Task: estimate the HSE06 result for C₄H₆MnO₅ (space group Pna2₁).
Answer: calculated least direct gap 4.93 eV

Q: What does r2SCAN give for Y₂Ru₂Zn (space group Immm)?
A: The electrons per atom (filled shells, Y 4d) is 2.0, the band centre from the Fermi level (filled shells, Y 4d) is -2.17 eV, the electrons per atom (filled shells, Ru 4d) is 7.6, the band centre from the Fermi level (filled shells, Ru 4d) is -2.11 eV, the electrons per atom (filled shells, Zn 3d) is 9.9 and the band centre from the Fermi level (filled shells, Zn 3d) is -7.13 eV.

Task: estimate the r2SCAN result for IrPtGe₄ (space group I4₁/amd).
Answer: states at the Fermi level 0.20 per eV per atom

Q: What does r²SCAN+rVV10 give for C5H6O2 (space group P212121)?
A: The hole mass (along a) is 7.1 m_e, the hole mass (along b) is 11 m_e and the hole mass (along c) is 26 m_e.

Q: What does r2SCAN give for Ti₂Pd₃Au (space group P4mm)?
A: The mean interband ε2 from 800 to 2500 nm is 18.

Task: estimate the r²SCAN+rVV10 result for Si₀.₉₁₃N₀.₀₈₇:H glass (8 at.% H, mass density 2.337 g cm⁻³) (remark: a learned potential made the glass).
Answer: Cahill-Pohl minimum thermal conductivity at 300 K 1.1 W/(m K), Cahill-Pohl minimum thermal conductivity at high temperature 1.4 W/(m K), longitudinal speed of sound 7.74 km/s and transverse speed of sound 4.49 km/s

Task: estimate the r2SCAN result for Ti₂Pd₉Sb (space group P4/mmm).
Answer: mean Bader basin volume (Ti) 9.6 Å³, mean Bader basin volume (Pd) 16.3 Å³ and mean Bader basin volume (Sb) 17.6 Å³

Task: estimate the r2SCAN result for GeMoO₄ (space group I4₁md).
Answer: formation energy -1.9 eV/atom

Task: estimate the r²SCAN+D3(BJ) result for CsZnAs (space group C2/m).
Answer: calculated widest gap near the Fermi level 1.401 eV and calculated gap between filled and empty levels 1.401 eV

Q: What does r²SCAN+U give for PdCrSbO₆ (space group P4₂nm) (at 600 K)?
A: The median free path (heat carriers) is 32 nm, the median speed (heat carriers) is 4.0 km/s and the median lifetime (heat carriers) is 7.6 ps.

Task: estimate the r2SCAN result for Cu₄AuAl (space group C2/m).
Answer: volume 13 Å³/atom

Task: estimate the LDA result for Ba3Ga2Ge2 (space group Immm).
Answer: density of states within about 0.2 eV of the Fermi level 0.496 states/eV per atom

Q: What does HSE06 give for an Al_Be center in ZnBeSi₂N₄ (space group I4̄)?
A: The transition level above valence band (+1/0) is 4.71 eV and the transition level below conduction band (+1/0) is 0.07 eV.

Task: estimate the r²SCAN+rVV10 result for C₁₀H₂₀N₂O₃ (space group P1).
Answer: hole mass (at 26° from a) 37 m_e

Q: What does r2SCAN give for Hf2ZrGaN (space group Cmcm)?
A: The electrons per atom (filled shells, Ga 4p) is 2.5, the band centre from the Fermi level (filled shells, Ga 4p) is -2.38 eV, the electrons per atom (filled shells, N 2p) is 4.0 and the band centre from the Fermi level (filled shells, N 2p) is -5.22 eV.

Q: What does r²SCAN+rVV10 give for Fr₂RbAmCl₆ (space group Fm3̄m)?
A: The net magnetic moment is 0.6 μB/atom.